trigonal AuNiF6 (P3, No. 143) | DFT-r2SCAN | density: 6.118 g/cm³ | mean nearest-neighbor separation: 1.945 Å | unit-cell parameter a: 4.993 Å | c: 13.94 Å
tetragonal Sc20Si4CS16 (P-4, No. 81), ISPIN = 1 | DFT-r2SCAN | density: 3.39 g/cm³ | atomization energy per atom: 5.50 eV/atom | density of states at the Fermi level: 0.328 per eV per atom
tetragonal Cs2BaF4 (I4/mmm, No. 139) | DFT-r2SCAN | density: 4.188 g/cm³ | mean nearest-neighbor separation: 2.599 Å | unit-cell parameter a: 5.030 Å | c: 15.01 Å | Ba-site bond length averaged over the 6 nearest neighbours: 2.525 Å
triclinic BeInAl2AsSe3S (P1, No. 1) | DFT-r2SCAN | density: 4.12 g/cm³ | ΔE vs. competing phases: 49 meV per atom | atomization energy per atom: 3.84 eV/atom
amorphous Sn0.8In0.12Si0.08O1.94 | r2SCAN+rVV10 (remark: a learned potential made the glass) | density: 6.25 g/cm³
monoclinic InV2O6 (C2, No. 5) | r2SCAN+U | density: 5.35 g/cm³
rhombohedral ZnScNb2N5 (R3m, No. 160) | DFT-r2SCAN | density: 6.15 g/cm³ | ΔE vs. competing phases: 198 meV per atom | atomization energy per atom: 5.70 eV/atom | density of states at the Fermi level: 0.25 per eV per atom
tetragonal Cu7Be6 (P4/m, No. 83) | DFT-r2SCAN | density: 6.56 g/cm³ | ΔE vs. competing phases: 9 meV per atom | atomization energy per atom: 3.95 eV/atom | density of states at the Fermi level: 0.25 per eV per atom